r²SCAN, harmonic gives tetragonal BaO6Pa2 (P4/mmm, no. 123) a phonon zero-point energy computed with the r2SCAN functional of 48.0 meV/atom, a harmonic vibrational entropy at 298 K from r2SCAN of 241.2 J/(mol K) and a constant-volume heat capacity at 298 K (r2SCAN, harmonic approximation) of 192.6 J/(mol K).